Calculated properties

ScCoGe3 (space group Cmmm, #65)
functional: r²SCAN
unit-cell volume (20 atoms): 335.0 Å³